Simulation summary

We ran SOGGA on monoclinic In<sub>5</sub>GaAs<sub>2</sub>Sb<sub>4</sub> (C2) (+3% biaxial strain parallel to (001)) and found that its elastic strain energy is 13.29 meV per atom and its half-trace of the in-plane stress tensor (compression negative) is 2.259 GPa.

We ran Stillinger-Weber (force field) on trigonal HgZnSSe (P3m1) (+3% biaxial strain parallel to (0001)) and found that its elastic strain energy is 15.26 meV per atom and its half-trace of the in-plane stress tensor (compression negative) is 3.430 GPa.